First-principles data

Formula & Space group & System & Method & Result \\
\hline
YOF(0001) [R-3m]/SrZn$_2$As$_2$(0001) [P-3m1] stack & - & - & r²SCAN+rVV10 & work of separation 0.32 J m-2; minimum distance across the interface d$_{min}$ 2.34 Å; interface dipole potential -0.51 eV \\
InK$_4$O$_3$ & P-1 & - & r2SCAN & E_above_hull 5 meV/atom; crystal binding energy relative to isolated atoms 3.18 eV per atom; calculated density 3.10 g/cm³ \\
Pd5Pt4Zn & Pmmm & - & r2SCAN & zinc electric field gradient (V$_{zz}$) 3.50 ×10²¹ V/m²; η$_Q$(Zn) 0.07; absolute value of the nuclear quadrupole coupling constant of zinc 10.3 MHz; highest-frequency Zn NQR line 3.10 MHz \\
AlAg$_2$BSe$_4$ & I-4 & electrons as charge carriers & r²SCAN + SOC & thermopower at 900 K for a doping level of 1e+18 cm⁻³ -408 μV/K; thermopower at 900 K for a doping level of 1e+19 cm⁻³ -219 μV/K; thermopower at 900 K for a doping level of 1e+20 cm⁻³ -83 μV/K \\
Ru$_2$VSc & Fm-3m & - & r2SCAN & Fermi-level density of states 0.19 per eV per atom \\
La4TaN5 & I4 & - & r2SCAN & occupation n_5d per La atom 1.6; mean energy of the filled lanthanum 5d states measured from the Fermi level -2.99 eV; occupation n_4f per La atom 0.2; mean energy of the filled lanthanum 4f states measured from the Fermi level -2.73 eV; occupation n_5d per Ta atom 2.7; mean energy of the filled tantalum 5d states measured from the Fermi level -4.33 eV \\
Bi$_4$P$_6$S$_{18}$ & P2$_1$/c & - & r²SCAN+rVV10 shifted to the HSE06 gap & RI (long-wavelength limit) 2.73; electronic contribution to the dielectric constant 7.43; refractive index at 589 nm 2.98; double refraction at long wavelengths 0.172; optical birefringence at 589 nm 0.227; direct absorption edge (α = 1 μm⁻¹) 2.78 eV \\
GaSc$_5$ & Cm & - & r2SCAN & unscreened plasma frequency 1.96 eV; RMS Fermi velocity 2.44 ×10⁵ m/s; ρ·λ 34.9 ×10⁻¹⁶ Ω m²; smallest principal plasma frequency 0.54 eV; ω$_p$,max 3.28 eV; figure of merit ρλ along the optimal transport axis 13.0 ×10⁻¹⁶ Ω m² \\
BN(110) [F-43m]/C(110) [Fd-3m] stack, lattice match 2 & - & - & r²SCAN+rVV10 & work of separation 3.92 J m-2; closest atomic contact across the interface 1.54 Å; interface dipole energy -0.65 eV \\
Al$_5$Ni & C2/m & - & EAM (force field) & bulk modulus B$_0$ 92 GPa \\
BiSn$_2$In & P4/mmm & - & r²SCAN+rVV10 & bismuth electric field gradient (V$_{zz}$) 10.6 ×10²¹ V/m²; η$_Q$(Bi) 0.00; absolute value of the nuclear quadrupole coupling constant of bismuth 109 MHz; highest-frequency Bi NQR line 18.1 MHz \\
Co$_2$IrTi$_3$ & P-3m1 & (10-10)-oriented surface, 3.7 Å thick film & PBEsol+DMFT & maximum dynamically screened moment of a d shell in the paramagnetic state 0.214 μB; maximum instantaneous local moment of a d shell 1.619 μB; quasiparticle mass enhancement 1/Z 1.234 \\
Sc2YAlO6 & R-3 & - & OFR2 & computed lowest direct bandgap 4.680 eV \\
Ba$_2$Cs$_2$TeO$_6$ & C2/m & - & r2SCAN & electron effective mass at 11° from [101] 0.45 m₀; electron effective mass m$_e$* along the b direction 0.54 m₀; electron effective mass at 6° from [10−1] 0.63 m₀ \\
Ga$_2$AsP(100) [P-4m2] [zincblende (110)]/BaTiO$_3$(110) [P4mm] stack & - & - & r²SCAN+rVV10 & work of separation 1.29 J m-2; minimum distance across the interface d$_{min}$ 1.95 Å; interface dipole potential 1.86 eV \\
Zn2BiVO6 & P-1 & Ti substituting for Bi, 1 in 4 & r2SCAN & net spin magnetisation per cell 1 μB; largest on-site spin moment 0.693 μB \\